Calculated properties

With r²SCAN and r²SCAN+rVV10, we obtain for In2Se2Te (I41md, no. 109) a largest Pockels coefficient of 2.42 pm/V, a largest n3r of 32.9 pm/V and a largest n3r over the permittivity along the field of 4.36 pm/V.
Calculations on BaF12Sb2 (P-1, no. 2) with r²SCAN+rVV10 yield a largest Pockels coefficient of 0.00 pm/V, a largest n3r of 0.00 pm/V and a largest n3r over the permittivity along the field of 0.00 pm/V.
Calculations on BiCuO8W2 (P-1, no. 2) with DFT-r2SCAN yield a largest Pockels coefficient of 0.00 pm/V, a largest n3r of 0.00 pm/V and a largest n3r over the permittivity along the field of 0.00 pm/V.
With DFT-r2SCAN, we obtain for CaP2SrZn (Cmc21, no. 36) a largest Pockels coefficient of 3.87 pm/V, a largest n3r of 85.4 pm/V and a largest n3r over the permittivity along the field of 5.47 pm/V.
Calculations on Th3P4-type Hf3N4 with DFT-r2SCAN yield a largest Pockels coefficient of 1.05 pm/V, a largest n3r of 33.6 pm/V, a largest n3r over the permittivity along the field of 0.82 pm/V and a refractive index of 3.177.
With DFT-r2SCAN, we obtain for S3SeZn4 (R3m, no. 160) a largest Pockels coefficient of 2.25 pm/V, a largest n3r of 30.2 pm/V and a largest n3r over the permittivity along the field of 3.45 pm/V.
With r²SCAN and r²SCAN+rVV10, we obtain for Cu3TaTe3S (R3m) a largest Pockels coefficient of 1.62 pm/V, a largest n3r of 39.5 pm/V and a largest n3r over the permittivity along the field of 4.55 pm/V.
Calculations on CdMgS4Zn2 (I-42m, no. 121) with DFT-r2SCAN yield a largest Pockels coefficient of 2.01 pm/V, a largest n3r of 22.3 pm/V and a largest n3r over the permittivity along the field of 2.75 pm/V.